DFT results

compound & symmetry & theory & result \\
\hline
MnCuTe$_4$ & P2/m & r2SCAN + spin-orbit coupling & Mn orbital magnetic moment (spin quantization axis along [1 0 0.72]) 0.054 Bohr magnetons \\
RuCoTaSc & P4mm & r2SCAN + spin-orbit coupling & m$_{orb}$(Sc) for M ∥ c -0.001 Bohr magnetons; m$_{orb}$(Co) for M ∥ c 0.065 Bohr magnetons; m$_{orb}$(Ru) for M ∥ c -0.005 Bohr magnetons \\
Fe$_2$LiF$_6$ & P4$_2$/mnm & r2SCAN + spin-orbit coupling & m$_{orb}$(Fe) for M ∥ c 0.035 Bohr magnetons; Fe orbital moment for magnetization along the a axis 0.028 Bohr magnetons \\
CaCrFeC2 & I-4m2 & r2SCAN + spin-orbit coupling & Cr orbital moment for magnetization along the a axis -0.011 Bohr magnetons; Fe orbital moment for magnetization along the a axis 0.040 Bohr magnetons \\